At the vdW-DF2 level, orthorhombic Cu2NbTi (Pmmm) shows a cell volume (4 atoms) of 62.77 Å³.